{"formula": "monoclinic PtTa₂Se₇", "sg": "C2/m, #12", "case": "CB electrons", "xc": "r2SCAN + SOC", "remark": "The undoped crystal's own electrons and holes change the coefficient by 10 μV/K or more up to 10²⁰ per cm³ at 300 K, up to 10²¹ at 600 K and up to 10²¹ at 900 K, and the second set's often at heavier doping and lower temperature too. Those values hang on the overlap, and on giving electrons and holes the same relaxation time. r2SCAN can close a real gap. HSE06 gives these bands no gap", "highest power factor over relaxation time (300 K) [×10¹⁰ W/(m K² s)]": 2.1, "highest power factor over relaxation time (600 K) [×10¹⁰ W/(m K² s)]": 3.5, "highest power factor over relaxation time (900 K) [×10¹⁰ W/(m K² s)]": 3.9}
{"formula": "monoclinic InMg₂LiS₄", "sg": "P2/m, #10", "xc": "r²SCAN", "density [g/cm³]": 3.43, "energy above competing phases [meV/atom]": 66, "cohesive energy [eV/atom]": 3.73}
{"formula": "Rb3ZnMn2F9", "sg": "P-3m1", "xc": "r2SCAN+U", "energy above hull [meV/atom]": 0.0, "density [g/cm³]": 4.52}
{"formula": "monoclinic Pu₂InK₃S₆", "sg": "C2/m, #12", "xc": "r2SCAN+rVV10", "sizes of spin moments (with spin-orbit coupling, Pu) [μB]": 4.56}
{"formula": "Ag4SbTe", "sg": "P4/mmm", "xc": "r²SCAN", "plasma frequency [eV]": 3.61, "rms Fermi velocity [×10⁵ m/s]": 7.69, "resistivity times mean free path [×10⁻¹⁶ Ω m²]": 30.1, "lowest plasma frequency [eV]": 2.55, "highest plasma frequency [eV]": 4.04, "resistivity times mean free path along best axis [×10⁻¹⁶ Ω m²]": 24.8}
{"formula": "Ta2Ni3Se8", "sg": "Pbam", "xc": "r2SCAN shifted to the HSE06 gap", "refractive index at long wavelengths": 3.71, "electronic permittivity": 13.7, "refractive index at 589 nm": 3.70, "birefringence at long wavelengths": 0.157, "birefringence at 589 nm": 0.789, "onset of direct absorption at 1 per μm [eV]": 1.19}
{"formula": "tetragonal TiMg₃SrN₄", "sg": "I4₁/a, #88", "case": "Li atom occupying a Sr lattice site (Li_Sr)", "xc": "r2SCAN with HSE06 band edges", "remark": "further charges may be stable", "transition level above valence band (0/-1) [eV]": 0.45, "transition level below conduction band (0/-1) [eV]": 3.14}
{"formula": "Nb6CrRu", "sg": "I4/mmm", "xc": "r²SCAN", "reflectance (450 nm) [%]": 58, "reflectance (550 nm) [%]": 60, "reflectance (633 nm) [%]": 63, "reflectance (650 nm) [%]": 63}
{"formula": "monoclinic Sc₄AsPTe₂", "sg": "P2/m, #10", "xc": "r²SCAN", "remark": "metallic, and in good metals electrons carry most of the heat", "bulk over shear modulus": 1.49, "longitudinal sound speed [km/s]": 5.53, "transverse sound speed [km/s]": 3.29, "mean sound speed [km/s]": 3.64, "Debye temperature [K]": 384, "minimum lattice thermal conductivity [W/(m K)]": 0.85}
{"formula": "cubic Al₁₄Mg₁₃", "sg": "Im3̄m, #229", "xc": "r²SCAN", "electrons outside the atoms per formula unit": 5.25}
{"formula": "tetragonal TiBa₄Li₄B₃₀", "sg": "P4/m, #83", "xc": "r²SCAN", "density [g/cm³]": 3.99, "cohesive energy [eV/atom]": 5.61, "states at Fermi level [per eV per atom]": 0.086}
{"formula": "InGa2Al3P6", "sg": "R3", "xc": "GGA-PBEsol", "hole mass (harmonic mean over directions) [m_e]": 0.313, "shear modulus (Hill average) [GPa]": 44.11, "Young's modulus (Hill average) [GPa]": 112.3, "elastic constant C11 [GPa]": 147.6, "elastic constant C12 [GPa]": 57.11}
{"formula": "Cu6TiVSe8", "sg": "P-4m2", "xc": "r²SCAN", "field gradient Vzz (Ti) [×10²¹ V/m²]": -0.27, "field gradient's asymmetry (Ti)": 0.00, "quadrupole coupling size (Ti) [MHz]": 1.61, "highest NQR line (Ti) [MHz]": 0.344, "field gradient Vzz (V) [×10²¹ V/m²]": 0.44, "field gradient's asymmetry (V)": 0.00}
{"formula": "TeO₂(101) on top of rhombohedral Ga₂O₃(0001)", "xc": "r2SCAN+rVV10", "work of separation [J/m²]": 1.17, "shortest distance across [Å]": 1.89, "interface dipole [eV]": -1.13}
{"formula": "cubic AlTiRh₂", "sg": "Fm3̄m, #225", "xc": "r²SCAN", "formation energy [eV per atom]": -1.06}
{"formula": "orthorhombic ZrU₂S₅", "sg": "Pnma, #62", "xc": "r²SCAN", "volume [Å³ per atom]": 21.2}
{"formula": "Ba3Ag2Si2", "sg": "C2/m", "xc": "r²SCAN", "mean Bader charge (Ba) [e]": 1.21, "mean Bader charge (Ag) [e]": -0.68, "mean Bader charge (Si) [e]": -1.13}
{"formula": "cubic C(100) on top of AgYTe₂(001)", "xc": "r2SCAN+rVV10", "work of separation [J/m²]": 1.09, "shortest distance across [Å]": 2.23, "interface dipole [eV]": 1.02}
{"formula": "α-UNa₂O₄", "xc": "r²SCAN", "strongest Raman line [cm-1]": 703, "strongest Raman line percent of area": 36, "strongest Raman line efficiency [×10⁻⁹ per cm per sr]": 420, "total Raman efficiency [×10⁻⁹ per cm per sr]": 1200, "mean electronic permittivity": 3.58}
{"formula": "FeCu3Al6", "sg": "P3m1", "xc": "r²SCAN", "bulk modulus [GPa]": 116}
{"formula": "rhombohedral Na₂PbO₆H₆", "sg": "R3̄, #148", "xc": "r2SCAN+rVV10", "calculated least direct gap with spin-orbit coupling [eV]": 3.02}
{"formula": "monoclinic AcYTl₂S₄", "sg": "P2/m, #10", "xc": "r2SCAN+rVV10", "field gradient Vzz (Y) [×10²¹ V/m²]": 2.80, "field gradient's asymmetry (Y)": 0.26, "field gradient Vzz (Ac) [×10²¹ V/m²]": 16.0, "field gradient's asymmetry (Ac)": 0.80}
{"formula": "Ba2Rh2Zn", "sg": "R-3m", "case": "-0.8% biaxial strain in the (0001) plane", "xc": "HSE", "volume [Å³ per atom]": 33.1}
{"formula": "tetragonal VCs₂Br₅", "sg": "I4mm, #107", "xc": "r2SCAN+U+rVV10", "quadrupole coupling size (V) [MHz]": 10.6, "highest NQR line (V) [MHz]": 2.08}
{"formula": "tetragonal InCu₂SrS₄", "sg": "I4̄2m, #121", "xc": "r²SCAN", "states at the Fermi level per eV per atom of its element (Sr 4d)": 0.11, "states at the Fermi level per eV per atom of its element (Cu 3d)": 0.70, "states at the Fermi level per eV per atom of its element (In 5s)": 0.011, "states at the Fermi level per eV per atom of its element (In 5p)": 0.042, "states at the Fermi level per eV per atom of its element (S 3p)": 0.44}
{"formula": "orthorhombic RuB₂(010)", "sg": "Pmmn, #59", "case": "terminated by half a layer of Ru, with B beneath", "xc": "r²SCAN", "work function [eV]": 3.87}
{"formula": "Imma MgB7(011) on I4/mmm Ba2PbO4(110)", "xc": "r2SCAN+rVV10", "work of separation [J/m²]": 2.72, "shortest distance across [Å]": 1.47, "interface dipole [eV]": 0.948}
{"formula": "tetragonal Mg₃BN₃", "sg": "P4/mmm, #123", "case": "under an applied pressure of 12 GPa", "xc": "r2SCAN+rVV10", "calculated smallest direct gap [eV]": 0.729}
{"formula": "PbHfO₃/LaSc₀.₂₅In₀.₇₅O₃ heterostructure, coherently strained to (001)-oriented PbHfO₃", "xc": "a dielectric-dependent hybrid + SOC", "hole barrier from the first layer into the second [eV]": 0.736, "calculated first layer's gap [eV]": 3.484, "calculated second layer's gap [eV]": 5.431}
{"formula": "rhombohedral WSc₆O₁₂", "sg": "R3̄, #148", "xc": "HSE", "calculated smallest direct gap [eV]": 4.838}
{"formula": "trigonal Te", "sg": "P3121", "case": "interstitial Li", "xc": "HSE", "transition level below conduction band (+1/0) [eV]": 0.00}
{"formula": "cubic Sn₆IrMg₆La₄", "sg": "Im3̄m, #229", "xc": "r²SCAN", "magnetic moment [μB per atom]": 0.00}